Simulation summary

In experiments on unstrained TiN (Fm-3m), the plasma energy is 7 eV. titanium nitride (TiN) (under uniaxial strain of +1.2% in the [001] direction) was studied in r2SCAN, where its density of states within about 0.2 eV of the Fermi level equals 0.412 states/eV per atom, its mean Fermi velocity equals 7.225 10⁵ m/s, its Drude plasma energy (mean over directions) equals 7.821 eV, its Drude plasma energy (in the basal plane) equals 7.858 eV, its Drude plasma energy (along c) equals 7.745 eV and its resistivity times mean free path, ρλ (mean over directions) equals 6.001 10⁻¹⁶ Ω m². Within r2SCAN, Na2MgC4 (C2/m) is found to have a density of 1.48 g/cm³ and a cohesive energy of 4.73 eV/atom.